First-principles data

hybrid DFT (HSE06) gives a Cu–Al defect pair (Cu_i–Al_Hf) in m-HfO2 a metastable trap level Et − Ev (-/0) of 5.65 eV, a metastable trap depth Ec − Et (-/0) of 0.04 eV, a metastable trap level Et − Ev (2-/-) of 4.87 eV and a metastable trap depth Ec − Et (2-/-) of 0.81 eV.